With r2SCAN shifted to the HSE06 gap with spin–orbit coupling, we obtain for Bi2OF4 (space group C2/c) a b-axis refractive index at 589 nm of 2.03, an index of refraction at 589 nm along a principal axis tilted 3° from a of 2.03 and a RI at 589 nm (close to the ab-plane normal) of 2.08. With r2SCAN, we obtain for the (21-30) surface of Zr6CoAs2 (space group P-62m) (no spin) a surface energy σ of 1.7 J m-2. Calculations on Ni2CrSnO6 (space group R3) with r2SCAN+U yield a DOS at E_F with SOC of 0.35 per eV per atom. Calculations on CrGeF6 (space group R-3) with r2SCAN-L (remark: doubtful: it includes the strain energy of another functional's geometry) yield a heat of formation of -2.5 eV/atom. Calculations on o-silicon monophosphide with r2SCAN+rVV10 yield a heat of formation of -0.2 eV/atom. In experiments on SiP (Cmc21), the formation enthalpy is -61.9 kJ/mol (298 K). Calculations on CoC4O4·4H2O (space group C2/c) with r2SCAN+U+rVV10 yield a magnetization M of 0.0 μB/atom. Calculations on Rb3PuCl6 (space group P2_1/c) with r2SCAN+rVV10 yield a m*_DOS (electrons) of 24 m_0, a N_c at room temperature of 2.9e+21 cm^-3, an energy offset of the next same-spin conduction band of 0.00 eV, an opposite-spin CB edge relative to the overall CB minimum of 1.63 eV, a hole DOS effective mass of 23 m_0 and an effective density of states at the valence band edge at room temperature of 2.8e+21 cm^-3. Calculations on La2PdPt4Zn3 (space group P-4m2) with r2SCAN yield an atomic volume of 19 Å^3/atom. Calculations on Mn3B4 (space group Immm) with r2SCAN yield a reflectance (λ = 450 nm) of 48 %, a reflectance (λ = 550 nm) of 51 %, a reflectance (λ = 633 nm) of 53 % and a reflectance (λ = 650 nm) of 53 %. Calculations on CuGeO3 (copper metagermanate) (space group C2/m) with r2SCAN+rVV10 shifted to the HSE06 gap yield a refractive index in the long-wavelength limit of 1.91, a high-frequency dielectric constant ε_∞ of 3.64, an index of refraction n for 589 nm light of 1.95, an optical anisotropy Δn in the long-wavelength limit of 0.184, a double refraction for 589 nm light of 0.212 and an Abbe coefficient of 31. In experiments on CuGeO3 (Pmma), the electronic permittivity is 3.5 (along x). Calculations on ThSiN (space group R-3m) with r2SCAN yield a heat of formation of -1.3 eV/atom. With r2SCAN with spin–orbit coupling, we obtain for electrons in PbZrO3 (space group Amm2) a peak thermoelectric power factor per relaxation time at room temperature of 5.3 ×10¹⁰ W/(m K² s), a peak thermoelectric power factor per relaxation time at 600 K of 14 ×10¹⁰ W/(m K² s) and a peak thermoelectric power factor per relaxation time at 900 K of 26 ×10¹⁰ W/(m K² s).